DFT results

Within OFR2, BeAlGaTe₃Se (space group P1, no. 1) is found to have a unit-cell volume of 186.6 Å³ and a number of atoms in the cell of 7. Li₃TaO₄ (space group Pmn2₁, no. 31) was studied in PBE, where its unit-cell volume (16 atoms) equals 186.1 Å³. Within vdW-DF2, LaAgTe (space group P4/nmm, no. 129) is found to have a unit-cell volume of 197.9 Å³ and a number of atoms in the cell of 6. Y₃RuZn₃Ge₂ (space group P6̄2m, no. 189) was studied in HSE06, where its unit-cell volume (Z = 1) equals 176.3 Å³. Within PBE, Fe₂Co₃Mn₃ (space group Pmmm, no. 47) (remark: doubtful) is found to have a unit-cell volume (Z = 1) of 86.54 Å³. Within r²SCAN, Sc₃Rh₂Ge₃ (space group Cmcm, no. 63) is found to have a unit-cell volume (32 atoms) of 561.0 Å³. Within r²SCAN, Ba5IrPbGe (space group Fmmm) is found to have a unit-cell volume of 2456 Å³ and a number of formula units Z of 8. AlB2-type ZrB₂ was studied in r²SCAN, where its unit-cell volume (3 atoms) equals 30.81 Å³ and its volume per atom equals 10.27 Å³. Within r²SCAN, SrHgBi (space group P6₃mc, no. 186) (remark: doubtful) is found to have a unit-cell volume of 194.7 Å³ and a number of formula units Z of 2. CrSi (space group Pm-3m) was studied in PBEsol, where its unit-cell volume (Z = 1) equals 23.10 Å³. MnO(OH) (space group P2₁, no. 4) was studied in r2SCAN+U, where its unit-cell volume (8 atoms) equals 66.96 Å³. NbSb₃O₈ (space group Pc, no. 7) was studied in r2SCAN+rVV10, where its unit-cell volume (Z = 2) equals 315.6 Å³. Al₆AsP₅ (space group R3, no. 146) was studied in GFN1-xTB (tight binding), where its unit-cell volume (hexagonal axes, Z = 3) equals 771.9 Å³. Cd₈SeSTe₆ (space group Cm, no. 8) was studied in Stillinger-Weber (force field), where its unit-cell volume equals 1021 Å³ and its number of formula units Z equals 2. Within PBEsol, rutile TeO₂ is found to have a unit-cell volume (6 atoms) of 86.32 Å³. Within BLYP, CaV₂O₆ (space group C2/m, no. 12) (remark: it relaxed far from the starting structure) is found to have a unit-cell volume (Z = 2) of 290.5 Å³. Ru (space group R3̄m, no. 166) was studied in GFN1-xTB (tight binding), where its unit-cell volume (hexagonal axes) equals 126.7 Å³ and its number of atoms in the cell equals 9. Within PBEsol, SnSi₂CGe₂ (space group Cm, no. 8) is found to have a unit-cell volume (Z = 4) of 457.3 Å³. RhAl (space group P4mm, no. 99) was studied in r²SCAN, where its unit-cell volume (Z = 4) equals 109.1 Å³. Within r²SCAN, La3In4Al2 (space group C2/m) is found to have a unit-cell volume of 486.7 Å³ and a number of formula units Z of 2. Within r²SCAN, MnRhAs (space group P4/nmm) is found to have a unit-cell volume of 92.34 Å³, a number of formula units Z of 2 and a volume per atom of 15.39 Å³. Within HISS, Pb₆S₅ (space group C2/m, no. 12) is found to have a unit-cell volume of 604.9 Å³ and a number of atoms in the cell of 22. Within r²SCAN, wurtzite GaSb (space group P6₃mc, no. 186) is found to have a unit-cell volume (4 atoms) of 115.3 Å³. NiAs-type NiBi was studied in PBEsol, where its unit-cell volume equals 75.44 Å³ and its number of formula units Z equals 2. La₂AsTe (space group P4/mmm, no. 123) was studied in MS1, where its unit-cell volume (4 atoms) equals 126.4 Å³. Cd₃Hg₂Se₂Te₃ (space group R3m, no. 160) was studied in AM05, where its unit-cell volume (hexagonal axes) equals 975.1 Å³ and its number of formula units Z equals 3. Within r2SCAN+rVV10, Hg3Re8Se16 (space group P-1) is found to have a unit-cell volume (27 atoms) of 613.7 Å³. MgHfO₃ (space group I4/mcm, no. 140) was studied in SevenNet-0 (machine-learned potential), where its unit-cell volume equals 250.0 Å³, its number of formula units Z equals 4 and its volume per atom equals 12.50 Å³. Within r²SCAN, Sr₄TiO₆ (space group I4/mmm, no. 139) is found to have a unit-cell volume (22 atoms) of 332.9 Å³. UFe2B6 (space group Immm) was studied in r²SCAN, where its unit-cell volume equals 159.1 Å³ and its number of formula units Z equals 2. Within LDA, Co₂Zn₂Si (space group P3̄m1, no. 164) is found to have a unit-cell volume of 61.33 Å³, a number of formula units Z of 1 and a volume per atom of 12.27 Å³. beta-MoNi₄ was studied in PET-OMAD-S (machine-learned potential), where its unit-cell volume equals 112.4 Å³ and its number of atoms in the cell equals 10.